DFT results

When Mg3MnTa3N8 (R-3m) is calculated with r2SCAN, the calculated band gap with SOC is 0.00 eV.